First-principles data

1. Fe₆NiGe₆ (Immm, No. 71): DFT-r2SCAN Ni-site Vzz 0.94 ×10²¹ V/m², EFG asymmetry parameter η at the Ni site 0.34, unsigned quadrupole coupling constant (QCC) of Ni 3.67 MHz, highest zero-field quadrupole resonance frequency of the Ni nuclei 1.87 MHz
2. Ag₃RuO₃F₃ (R3, No. 146): DFT-r2SCAN Ru-site Vzz -4.89 ×10²¹ V/m², EFG asymmetry parameter η at the Ru site 0.00, unsigned quadrupole coupling constant (QCC) of Ru 54.4 MHz, highest zero-field quadrupole resonance frequency of the Ru nuclei 16.3 MHz, O-site Vzz 5.80 ×10²¹ V/m², EFG asymmetry parameter η at the O site 0.89
3. FeRuSi₂ (P4/mmm, No. 123): DFT-r2SCAN Si-site Vzz 0.13 ×10²¹ V/m², EFG asymmetry parameter η at the Si site 0.47
4. Hf3Ru2Cu (P4/mmm): DFT-r2SCAN Cu-site Vzz 0.86 ×10²¹ V/m², EFG asymmetry parameter η at the Cu site 0.00, unsigned quadrupole coupling constant (QCC) of Cu 4.57 MHz, highest zero-field quadrupole resonance frequency of the Cu nuclei 2.29 MHz
5. Sc₁₀In₃Te₃ (P6̄2m, No. 189): DFT-r2SCAN In-site Vzz 9.58 ×10²¹ V/m², EFG asymmetry parameter η at the In site 0.34, unsigned quadrupole coupling constant (QCC) of In 179 MHz, highest zero-field quadrupole resonance frequency of the In nuclei 29.5 MHz, Te-site Vzz 3.79 ×10²¹ V/m², EFG asymmetry parameter η at the Te site 0.48
6. Ba₃CrU₂O₉ (Cm, No. 8): r2SCAN+U Cr-site Vzz 0.089 ×10²¹ V/m², EFG asymmetry parameter η at the Cr site 0.95, unsigned quadrupole coupling constant (QCC) of Cr 0.324 MHz, highest zero-field quadrupole resonance frequency of the Cr nuclei 0.184 MHz
7. ytterbium oxysulfide (P3̄m1, No. 164): DFT-r2SCAN O-site Vzz -1.55 ×10²¹ V/m², EFG asymmetry parameter η at the O site 0.00, unsigned quadrupole coupling constant (QCC) of O 0.962 MHz, highest zero-field quadrupole resonance frequency of the O nuclei 0.289 MHz, S-site Vzz 4.30 ×10²¹ V/m², EFG asymmetry parameter η at the S site 0.00
8. TaVPd4 (C2/m): DFT-r2SCAN Ta-site Vzz 9.14 ×10²¹ V/m², EFG asymmetry parameter η at the Ta site 0.57, unsigned quadrupole coupling constant (QCC) of Ta 701 MHz, highest zero-field quadrupole resonance frequency of the Ta nuclei 145 MHz, V-site Vzz 2.30 ×10²¹ V/m², EFG asymmetry parameter η at the V site 0.35
9. SrCaSi (P4/nmm, No. 129): DFT-r2SCAN Sr-site Vzz 1.05 ×10²¹ V/m², EFG asymmetry parameter η at the Sr site 0.00, unsigned quadrupole coupling constant (QCC) of Sr 7.77 MHz, highest zero-field quadrupole resonance frequency of the Sr nuclei 1.29 MHz, Ca-site Vzz 0.34 ×10²¹ V/m², EFG asymmetry parameter η at the Ca site 0.00
10. BaMg₂Bi₂ (P3̄m1, No. 164): r2SCAN+rVV10 Ba-site Vzz -1.88 ×10²¹ V/m², EFG asymmetry parameter η at the Ba site 0.00, unsigned quadrupole coupling constant (QCC) of Ba 10.7 MHz, highest zero-field quadrupole resonance frequency of the Ba nuclei 5.37 MHz, Mg-site Vzz -0.119 ×10²¹ V/m², EFG asymmetry parameter η at the Mg site 0.00
11. Pb₄AlSb₃O₁₃ (R3m, No. 160): DFT-r2SCAN Al-site Vzz -0.125 ×10²¹ V/m², EFG asymmetry parameter η at the Al site 0.00, unsigned quadrupole coupling constant (QCC) of Al 0.444 MHz, highest zero-field quadrupole resonance frequency of the Al nuclei 0.133 MHz, Sb-site Vzz -13.6 ×10²¹ V/m², EFG asymmetry parameter η at the Sb site 0.04
12. Mg₂CdS₃ (Fdd2, No. 43): DFT-r2SCAN Cd-site Vzz 0.49 ×10²¹ V/m², EFG asymmetry parameter η at the Cd site 0.39